Compound, Symmetry, Method, Result
Ti₂NiZn₃, No. 191, r2SCAN meta-GGA, Zn quadrupolar coupling constant CQ (absolute value) 18.6 MHz; highest pure quadrupole resonance frequency of zinc 5.33 MHz
LaCoAl₄Si₂, No. 123, r2SCAN meta-GGA, Co quadrupolar coupling constant CQ (absolute value) 14.2 MHz; highest pure quadrupole resonance frequency of cobalt 3.05 MHz; main component Vzz of the EFG tensor at Al 3.05 ×10²¹ V/m²; Al quadrupolar asymmetry parameter ηQ 0.89; Al quadrupolar coupling constant CQ (absolute value) 10.8 MHz; highest pure quadrupole resonance frequency of aluminum 2.91 MHz
ZrVO₄, No. 14, r²SCAN+U, V quadrupolar coupling constant CQ (absolute value) 8.06 MHz; highest pure quadrupole resonance frequency of vanadium 1.59 MHz
C₁₇H₁₅CuNO₄, No. 2, r²SCAN+rVV10, Cu quadrupolar coupling constant CQ (absolute value) 96.0 MHz; highest pure quadrupole resonance frequency of copper 48.0 MHz
Ba3BiRu2O9, C2/c, r2SCAN meta-GGA, Ru quadrupolar coupling constant CQ (absolute value) 108 MHz; highest pure quadrupole resonance frequency of ruthenium 32.4 MHz
RbK₂Ag₃P₂, No. 166, r²SCAN+rVV10, K quadrupolar coupling constant CQ (absolute value) 0.520 MHz; highest pure quadrupole resonance frequency of potassium 0.260 MHz; main component Vzz of the EFG tensor at Ag -21.0 ×10²¹ V/m²; Ag quadrupolar asymmetry parameter ηQ 0.12; main component Vzz of the EFG tensor at P 0.89 ×10²¹ V/m²; P quadrupolar asymmetry parameter ηQ 0.00
SrPd₂GeSi, No. 129, r2SCAN meta-GGA, Ge quadrupolar coupling constant CQ (absolute value) 51.4 MHz; highest pure quadrupole resonance frequency of germanium 8.57 MHz; main component Vzz of the EFG tensor at Si -0.69 ×10²¹ V/m²; Si quadrupolar asymmetry parameter ηQ 0.00
Ni₂ZnGa, No. 123, r2SCAN meta-GGA, Zn quadrupolar coupling constant CQ (absolute value) 1.83 MHz; highest pure quadrupole resonance frequency of zinc 0.549 MHz; main component Vzz of the EFG tensor at Ga -0.76 ×10²¹ V/m²; Ga quadrupolar asymmetry parameter ηQ 0.00; Ga quadrupolar coupling constant CQ (absolute value) 3.14 MHz; highest pure quadrupole resonance frequency of gallium 1.57 MHz